crystal & space group & case & method & remark & result \\
\hline
non-crystalline Sb42P10Te30Se18 & - & - & r2SCAN+rVV10 & a learned potential made the glass & mass density (ρ) 5.526 g cm⁻³; Young's modulus 21.567 GPa; average coordination number 2.668; mean bond distance 2.752 Å; formation energy relative to the pure elements -0.017 eV per atom \\
NbFeSb(110)/TiS3(001) stack & - & - & r2SCAN+rVV10 with HSE06 band edges & - & ΔE_v (film relative to the substrate) -0.136 eV; ΔE_c (film relative to the substrate) 0.0334 eV \\
BaSr3H4P4 & Imm2, no. 44 & - & HSE06 & without LO-TO splitting & highest optical phonon frequency at Γ 2436 cm⁻¹ \\
bismuth niobate & Pnna, no. 52 & CB electrons & HSE06 + SOC & - & thermopower at 900 K for a doping level of 1e+18 cm⁻³ -772 uV/K; thermopower at 900 K for a doping level of 1e+19 cm⁻³ -574 uV/K; thermopower at 900 K for a doping level of 1e+20 cm⁻³ -376 uV/K; thermopower at 900 K for a doping level of 1e+21 cm⁻³ -181 uV/K \\
CsAuBr2F & I4/mmm, no. 139 & - & r2SCAN+rVV10 & - & energy separation between the two highest valence bands 1.01 eV \\
BaAgRhF6 & P312, no. 149 & p-type transport & r2SCAN + SOC & The holes are so heavy that they may hop rather than move in bands, which the calculation assumes & thermopower at 600 K for a doping level of 1e+18 cm⁻³ 858 uV/K; thermopower at 600 K for a doping level of 1e+19 cm⁻³ 660 uV/K; thermopower at 600 K for a doping level of 1e+20 cm⁻³ 461 uV/K; thermopower at 600 K for a doping level of 1e+21 cm⁻³ 261 uV/K \\
Ga2AlTe3(20-1) slab & C2/m, no. 12 & - & r2SCAN & - & γ_surf 0.0 J m⁻² \\
amorphous Al47Hf36La17 oxide & - & - & r2SCAN+rVV10 & a learned potential made the glass & harmonic c_V at 500 K 0.458 kJ/(kg K); harmonic c_V at 600 K 0.476 kJ/(kg K) \\
Ag5CuF8 & Cm, no. 8 & - & r2SCAN+U & - & Ag 4d orbital occupancy per atom 9.8; band center ε_4d − E_VBM of occupied Ag states -1.65 eV; Cu 3d orbital occupancy per atom 9.1; band center ε_3d − E_VBM of occupied Cu states -3.66 eV; F 2p orbital occupancy per atom 5.7; band center ε_2p − E_VBM of occupied F states -3.87 eV \\
Ca2MgNi4Ga3 & P-4m2, no. 115 & - & SevenNet-0 (machine-learned potential) & - & cell volume per atom 17 A^3/atom \\
WTiO4(001) slab & P21, no. 4 & 15.2 Å thick layer & PBEsol & - & γ_surf 1.7 J m⁻² \\
C16H32CoN2O16P4 & P-1 & - & r2SCAN+rVV10 & - & hull distance 70 meV per atom; cohesive energy of the solid 4.64 eV per atom; calculated density 1.72 g cm⁻³ \\
YScInGa & P4mm, no. 99 & - & r2SCAN & - & bare Drude plasma energy 3.83 eV; minimum unscreened plasma energy over polarizations 3.73 eV; lowest plasmon energy 13.17 eV; −ε_1/ε_2 at 633 nm 0.02; solar energy absorption of an opaque layer 41 %; visible light transmission (VLT) through a 10 nm film 19 % \\
FePdPt & C2/c, no. 15 & - & r2SCAN & - & d_NN(Fe–Pt) 2.66 Å; d_NN(Fe–Pd) 2.67 Å \\
Sr2RuBiO6 & Fm-3m, no. 225 & - & MACE-MPA-0 (machine-learned potential) & - & cell volume per atom 15 A^3/atom \\
NbWGe2Si2 & C2/m & -0.8% biaxial strain in the (001) plane & PET-MAD-S 1.6 (machine-learned potential) & - & cell volume per atom 15 A^3/atom \\